CaVSi2O6 (C2/c)
functional: r2SCAN+U
elastic shear modulus: 65 GPa
E-modulus: 164 GPa

CoRhAs2 (Pmc21)
functional: PBEsol+DMFT
largest paramagnetic-state d-shell local moment at long times: 0.153 μB
instantaneous d-shell moment (maximum over sites): 1.376 μB
ratio of the quasiparticle effective mass to the band mass: 1.248

Li7Ba6Cu3MgGe4Si2S24 (P1), P on S's site
functional: the study of a defect (r2SCAN, along one configuration coordinate)
Huang-Rhys factor of the defect: 7.1

VTiO3 (#148), (0001) face, V termination above 3 O, from the bulk band edges
functional: r2SCAN+U
surface electron affinity χ: 2.34 eV

monolayer h-BN on Ir(110)
functional: r2SCAN+rVV10
unrelaxed work of separation W_sep: 1.011 J/m²
vertical distance between the monolayer and the surface: 2.514 Å
WF of the contact: 4.965 eV
change in E_vac after adding the 2D layer: -1.213 eV

Al6Au2Ca2Si3 (#107)
functional: r²SCAN
calculated bandgap: 0.00 eV

L12 Ni3Mn (Pm-3m)
functional: PBEsol+DMFT
largest paramagnetic-state d-shell local moment at long times: 3.444 μB
instantaneous d-shell moment (maximum over sites): 3.623 μB

cubic V3Sb(111)/trigonal Co2AlSi2(0001) junction
functional: r2SCAN+rVV10
work of separation per unit area: 4.41 J/m²
minimum distance across the interface d_min: 2.41 Å
ΔΦ (V3Sb relative to Co2AlSi2): -1.17 eV

ScSF (#59)
functional: r2SCAN+D3(BJ)
volume: 18.5 A^3/atom

SnTe2O6 (#205)
functional: r²SCAN
mass density: 5.06 g/cm^3
energy relative to competing phases: 23 meV per atom
E_coh: 4.08 eV/atom

Au2Ag3 (R-3m), on the lattice of Ni2Ag3
functional: SevenNet-l3i5 (machine-learned potential)
minimum optical phonon frequency ω_min at the Γ point (imaginary modes negative): 40.68 cm⁻¹

U3ZnRb2S8 (#160)
functional: r2SCAN+rVV10 shifted to the HSE06 gap
calculated blueshift of the absorption onset from the bandgap: 0.07 eV
E_onset (direct absorption, α = 10/μm): 2.43 eV
optical absorption coefficient for vertical transitions at a wavelength of 589 nm: 0.00 per μm
ideal solar cell efficiency for a 0.5 μm thick absorber with direct absorption only: 15.4 %

NbCl5 (#14)
functional: r2SCAN+rVV10
VB1–VB2 splitting: 0.00 eV

CoB (#194)
functional: MACE-MPA-0 (machine-learned potential)
E_form: -0.26 eV/atom

C16H12CoO6 (#14)
functional: r2SCAN+rVV10
3d-projected electron count per Co site in the occupied bands: 7.2
Co 3d-band center vs. VBM (occupied states): -1.84 eV
1s-projected electron count per H site in the occupied bands: 0.7
H 1s-band center vs. VBM (occupied states): -6.76 eV
2p-projected electron count per C site in the occupied bands: 2.6
C 2p-band center vs. VBM (occupied states): -6.20 eV

Ga3ZnAg4Ba2 (#115)
functional: r²SCAN
Zn quadrupolar coupling constant CQ (absolute value): 13.9 MHz
highest Zn NQR frequency: 4.16 MHz